Simulation summary

We ran r²SCAN on the Sr-Au-In-Sn compound Sr$_{2}$Au$_{3}$In$_{4}$Sn (P$\bar{4}$m2, No. 115) and found that its volume of the unit cell (Z = 1) is 257.1 Å³ and its volume per atom is 25.71 Å³. We ran r2SCAN+rVV10 on ScInAl2N4 (C2/m) and found that its volume of the unit cell (16 atoms) is 161.0 Å³. We ran r²SCAN on Hf2Ti3Ga4 (P21/c) and found that its volume of the unit cell is 311.0 Å³ and its number of formula units Z is 2. We ran MACE-MPA-0 (machine-learned potential) on CsCl-type FeSi and found that its volume of the unit cell is 20.33 Å³ and its number of atoms in the cell is 2. We ran PBEsol on ZrAl$_{2}$Ge (zirconium aluminum germanide) (I4/mmm, No. 139) and found that its volume of the unit cell (8 atoms) is 136.5 Å³. We ran MACE-MPA-0 (machine-learned potential) on Ca4Pd3Zn (Pmm2) and found that its volume of the unit cell (Z = 1) is 197.3 Å³. When the Hf-Au compound HfAu (P4/nmm, No. 129) is calculated with PBE+D3, the volume of the unit cell is 76.12 Å³ and the number of formula units Z is 2. We ran r2SCAN+rVV10 on Ca$_{7}$Bi$_{3}$N$_{2}$ (calcium bismuth nitride) (I4/mmm, No. 139) and found that its volume of the unit cell is 604.1 Å³, its number of formula units Z is 2 and its volume per atom is 25.17 Å³. We ran r²SCAN on KVP$_{2}$S$_{7}$ (C2, No. 5) and found that its volume of the unit cell (Z = 2) is 534.2 Å³. When the Ba-Zn-Al compound Ba$_{2}$ZnAl (R3m, No. 160) is calculated with r2SCAN+SOC, the volume of the unit cell (hexagonal axes) is 493.9 Å³ and the number of formula units Z is 3. We ran SevenNet-l3i5 (machine-learned potential) on LaSb$_{3}$O$_{9}$ (C222$_{1}$, No. 20) and found that its volume of the unit cell is 959.4 Å³ and its number of formula units Z is 4. When the Sc-Hf-Re-Al compound ScHfRe$_{3}$Al (P6$_{3}$mc, No. 186) is calculated with PBEsol, the volume of the unit cell (12 atoms) is 199.8 Å³. When TaNb$_{4}$Sb$_{2}$Te$_{2}$ (Cm, No. 8) is calculated with r2SCAN+rVV10, the volume of the unit cell is 387.4 Å³ and the number of atoms in the cell is 18. We ran PBE on rhombohedral BiI$_{3}$ and found that its volume of the unit cell (hexagonal axes) is 1246 Å³, its number of atoms in the cell is 24 and its volume per atom is 51.91 Å³. When Y$_{2}$In$_{3}$Ga$_{3}$N$_{8}$ (yttrium indium gallium nitride) (P3m1, No. 156) is calculated with HSE06, the volume of the unit cell is 232.6 Å³ and the number of formula units Z is 1. We ran r²SCAN on NaPdH3 (Pm-3m) and found that its volume of the unit cell (Z = 1) is 45.80 Å³ and its volume per atom is 9.160 Å³.